We ran DFT-PBE on FePt6Zn5B3 in #63 (remark: another spin order may be lower) and found that its net magnetic moment is 3.03 μB/formula unit.